* K3Na4Mn12Ga4As12Te4 (P-3m1), double counting: fixed, bands: r2scan, kelvin: 600: r²SCAN+DMFT at 600 K with a fixed double counting, paramagnetic, with an assumed rate for phonons resistivity at 600 K by DMFT 2578 μΩ cm, paramagnet's Seebeck coefficient at 600 K by DMFT 104 μV/K
* rutile SnO2 (P42/mnm), Ni on Sn's site, in the growth that favours it most: r²SCAN with HSE06 band edges formation energy with Fermi level at valence band top (charge 0) 2.14 eV, formation energy with Fermi level at valence band top (charge -1) 4.13 eV, formation energy with Fermi level at valence band top (charge -2) 6.67 eV
* ZrMnZn3Cu intermetallic (R3m): r2SCAN volume 15 Å³ per atom
* epsilon-FeSi-type NiSi, uniaxially strained by -1.2% along [001]: r2SCAN lowest optical phonon at the zone centre (negative if imaginary) 108.6 cm⁻¹
* LaMg6Ag intermetallic (R-3m): r2SCAN mean Bader charge (La) 0.87 e, mean Bader charge (Mg) 0.28 e, mean Bader charge (Ag) -2.56 e
* manganese vanadium oxide MnVO4 (P-1): r²SCAN+U shear modulus 82 GPa, Young's modulus 205 GPa
* ZrVCo intermetallic (Imma): r2SCAN absorption of a small sphere in water (400 to 700 nm) 11 μm²/μm³, absorption of a small sphere in water (700 to 1350 nm) 3.2 μm²/μm³
* zirconium nickel copper silicide ZrNiCuSi2 (I-4m2), uniaxially strained by +1.2% along [100]: HSE06 density of states within about 0.2 eV of the Fermi level 0.196 states/eV per atom, energy relative to the unstrained cell 1.189 meV/atom, uniaxial stress, positive in tension 2.437 GPa
* In2B3N5 (I-4m2): HSE06 lowest optical phonon at the zone centre (negative if imaginary) 47.15 cm⁻¹
* rubidium lanthanum dysprosium telluride Rb3LaDy2Te6 (C2/m): r²SCAN+rVV10 shifted to the HSE06 gap refractive index at 589 nm (perpendicular to the ab plane) 2.55, refractive index at 589 nm (along b) 2.81, refractive index at 589 nm (along a) 2.82
* chalcopyrite MgGeSb2, O atom occupying a Sb lattice site: r²SCAN+rVV10 with HSE06 band edges zero phonon line (electron capture at charge 0) 0.77 eV, relaxation energy (electron capture at charge 0) 0.30 eV, mean phonon energy (electron capture at charge 0) 19 meV, lower bound on the Huang Rhys factor (electron capture at charge 0) 15.4, classical barrier to nonradiative capture (electron capture at charge 0) 0.19 eV, emission peak if radiative (electron capture at charge 0) 0.47 eV
* Tb(OH)2Cl (P21/m): HSE06 (remark: 4f levels left out) computed least direct gap 6.22 eV
* NaW2O5(AsO4) (P212121), Mg atom occupying a Na lattice site, optimal growth conditions for forming the defect: r²SCAN with HSE06 band edges (remark: further charges may be stable) formation energy with Fermi level in mid gap 0.34 eV
* vanadium molybdenum silicide V5Mo5Si6 (Amm2): r2SCAN mean Bader charge (V) 0.87 e, mean Bader charge (Mo) 0.29 e, mean Bader charge (Si) -0.97 e
* copper iron aluminum selenide CuFeAlSe4 (P4122): r2SCAN electrons per atom (filled shells, Cu 3d) 9.7, band centre from the Fermi level (filled shells, Cu 3d) -2.38 eV, electrons per atom (filled shells, Fe 3d) 6.5, band centre from the Fermi level (filled shells, Fe 3d) -3.11 eV, electrons per atom (filled shells, Al 3p) 1.8, electrons per atom (filled shells, Se 4p) 4.6
* cadmium diphosphide (110)/bismuth tantalate (010) heterojunction, lattice match 2: r²SCAN+rVV10 with HSE06 band edges valence offset (film less substrate) 1.75 eV, conduction offset (film less substrate) -0.343 eV